Simulation summary

When TaNbRuCu in P2/m is calculated with BEEF-vdW, the volume of the unit cell is 62.81 Å³ and the number of formula units Z is 1.
We ran PET-OMat-S (machine-learned potential) on LaMn3Ge2 in P63/mmc, no. 194 and found that its volume of the unit cell (12 atoms) is 209.6 Å³.
We ran BLYP on BaNd2ZnO5 in I4/mcm, no. 140 and found that its volume of the unit cell (Z = 4) is 564.1 Å³.
We ran DFT-PBEsol on Hf3Zn2In in P4/mmm, no. 123 and found that its volume of the unit cell is 110.7 Å³ and its number of atoms in the cell is 6.
When magnesium tetrahydroaluminate (MgAl2H8) in P2, no. 3 is calculated with r2SCAN+rVV10, the volume of the unit cell (11 atoms) is 100.7 Å³ and the volume per atom is 9.150 Å³.
When AgHg2AlSe4 in I-42m is calculated with SOGGA, the volume of the unit cell is 418.3 Å³, the number of formula units Z is 2 and the volume per atom is 26.14 Å³.
We ran PET-MAD-S 1.6 (machine-learned potential) on Mg3ZnO4 in C2/m, no. 12 and found that its volume of the unit cell is 150.0 Å³ and its number of formula units Z is 2.
We ran HSEsol on Ag8In8SbTe7S7At in P1, no. 1 and found that its volume of the unit cell is 925.4 Å³, its number of atoms in the cell is 32 and its volume per atom is 28.92 Å³.
When Mo2VReS8 in Pmm2, no. 25 is calculated with PBE+D3(BJ), the volume of the unit cell (Z = 1) is 198.9 Å³.
We ran DFT-PBEsol on InGa5N4As2 in P1, no. 1 and found that its volume of the unit cell is 181.5 Å³, its number of atoms in the cell is 12 and its volume per atom is 15.13 Å³.
We ran DFT-r2SCAN on Li2GeO3 in C2/m and found that its volume of the unit cell (24 atoms) is 200.9 Å³.
We ran r2SCAN+rVV10 on NaScI3 in P6322, no. 182 and found that its volume of the unit cell is 348.1 Å³, its number of formula units Z is 2 and its volume per atom is 34.81 Å³.